| crystal | symmetry | case | functional | remark | result | observed |
|---|---|---|---|---|---|---|
| BaLa2Zn3 | P4/mmm | - | r2SCAN meta-GGA | - | 5p orbital population per Ba atom (occupied states) 6.0; centroid of the occupied Ba 5p PDOS (EF = 0) -14.17 eV; 5d orbital population per La atom (occupied states) 2.8; centroid of the occupied La 5d PDOS (EF = 0) -1.53 eV; 4f orbital population per La atom (occupied states) 0.2; centroid of the occupied La 4f PDOS (EF = 0) -0.88 eV | - |
| HfNi4Ir | F-43m | - | r2SCAN meta-GGA | - | d ln μ/d ln V of the magnetic moment μ 1.58; bulk modulus B 235 GPa | - |
| Sb2S2Te | - | two-dimensional structure | r2SCAN+rVV10 | - | ΔEf -0.1 eV atom⁻¹ | - |
| TiH2Te2 | C2/m, No. 12 | - | r2SCAN+rVV10 | - | interband imaginary permittivity ε″ at 3 eV 5.3; interband imaginary permittivity ε″ at 5 eV 3.7 | - |
| antifluorite Na2S | - | - | SCAN | - | C11 60.8 GPa; C12 18.8 GPa; C13 18.8 GPa | C11 = 81.4 GPa (antifluorite), C12 = 33.4 GPa (antifluorite) |
| Zr2Sn | Cmmm, No. 65 | - | HSE06 hybrid DFT | without LO-TO splitting | ω_max(Γ) 216 cm-1 | - |
| amorphous Si77N11H12 (at.%, mass density 2.251 g cm⁻³) | - | - | r2SCAN+rVV10 | a learned potential made the glass; this method failed its lab check; its conductivities tend to be low | thermal conductivity (Allen-Feldman, 600 K) 0.727 W m-1 K-1 | - |
| Zr3InC4 | Pm-3m | - | r2SCAN meta-GGA | - | total magnetic moment per atom 0.0 Bohr magnetons per atom | - |
| TlGdZnS3 | Cmcm, No. 63 | - | r2SCAN+rVV10 | - | electron effective mass 2.20 m_0 | - |
| Ti2Cu3 | I4/mmm, No. 139 | - | r2SCAN meta-GGA | - | elastic constant C11 183 GPa; elastic constant C12 134 GPa; elastic constant C13 127 GPa; elastic constant C33 185 GPa; elastic constant C44 78.3 GPa; elastic constant C66 115 GPa | - |
| YIn2Cu3O6 | C2/m, No. 12 | - | r2SCAN meta-GGA | - | average ε∞ 4.884; isotropically averaged refractive index n(λ → ∞) 2.210 | - |
| ε-Ti2N | P42/mnm | -4.5% uniaxial strain along [001], other dimensions held | AM05 | - | mean density of states in a window of roughly ±0.2 eV centred on EF 0.461 states/eV per atom; E_strain 39.25 meV atom⁻¹; uniaxial normal stress (compression negative) -23.98 GPa | - |
| ZrPd5Au6 | Cmmm, No. 65 | - | r2SCAN meta-GGA | - | interband imaginary permittivity ε″ at 3 eV 14; interband imaginary permittivity ε″ at 5 eV 5.8 | - |
| Hf4CuSi4 | C2/m, No. 12 | - | r2SCAN meta-GGA | - | bulk modulus B0 161 GPa | - |
| ErS2 | P4/nmm, No. 129 | holes | r2SCAN + spin-orbit coupling | The undoped crystal's own electrons and holes change the coefficient by 10 μV/K or more up to 10²⁰ per cm³ at 300 K, up to 10²¹ at 600 K and up to 10²¹ at 900 K, and the second set's often at heavier doping and lower temperature too. Those values hang on the overlap, and on giving electrons and holes the same relaxation time. r2SCAN can close a real gap | peak relaxation-time-normalized power factor at room temperature 0.042 ×10¹⁰ W/(m K² s); peak relaxation-time-normalized power factor at 600 K 0.060 ×10¹⁰ W/(m K² s); peak relaxation-time-normalized power factor at 900 K 0.10 ×10¹⁰ W/(m K² s) | - |
| GaAlSe3 | Cc, No. 9 | (2 0 -1) surface plane | r2SCAN+rVV10 | - | surface energy γ 0.5 J m-2 | - |
| Y2O2Se | P-3m1, No. 164 | - | r2SCAN meta-GGA | without LO-TO splitting | ω_max(Γ) 464 cm-1 | - |
| K2Mn2US6 | C2/m, No. 12 | - | r2SCAN meta-GGA | - | magnitude of the spin contribution to the manganese magnetic moment in the presence of SOC 4.03 μB; magnitude of the spin contribution to the uranium magnetic moment in the presence of SOC 1.29 μB; total spin magnetic moment with spin-orbit coupling 9.93 μB per formula unit | - |
| ZrTi5Ga3 | P63/mcm | - | r2SCAN meta-GGA | - | volume per atom 17 Å³ per atom | - |
| AgMgF4 | P21/c, No. 14 | - | r2SCAN meta-GGA | - | energy above the hull (EAH) 41 meV atom⁻¹; cohesive energy of the solid 3.89 eV atom⁻¹; ρ 4.61 g/cm³ | - |
| YAl2N3 | Cmc21, No. 36 | - | r2SCAN meta-GGA | - | εs 13 | - |
| Sr2GaAlSe5 | Cmc21, No. 36 | point defect Li_Sr, site 4a at 0 0.12 0 | r2SCAN+rVV10 with HSE06 band edges | further charges may be stable | zero-phonon transition energy for electron capture by the q = 0 defect 1.74 eV; reorganization energy for electron capture by the q = 0 defect 0.77 eV; ⟨ħω⟩ (e⁻ capture, initial q = 0) 25 meV; HR factor S, lower limit (e⁻ capture, charge state 0) 30.4; classical ΔEb for nonradiative electron capture at charge 0 0.30 eV; vertical emission energy for radiative electron capture by the 0 state 0.97 eV | - |
| KAgCl3 | R-3c, No. 167 | started as R-3c | DFT-LDA | - | mean density of states in a window of roughly ±0.2 eV centred on EF 0.270 states/eV per atom | - |
| ZnSnP2(110) on Si3Ge(112) [diamond structure (110)], coincidence cell 3 | - | - | HSE06 hybrid DFT | not checked against measurements | Ev(ZnSnP2) - Ev(Si3Ge) -0.43 eV; Ec(ZnSnP2) - Ec(Si3Ge) 0.45 eV | - |